We ran r2SCAN+rVV10 on monoclinic Ag$_{16}$Cd$_{7}$Ge$_{8}$TaTe$_{8}$Se$_{24}$ (Cm) and found that its net moment is 0.00 μB/formula unit.

When MnS2 (Pa-3) is calculated with revPBE (remark: other calculations of this phase find no net moment), the net moment is 1.01 μB/formula unit.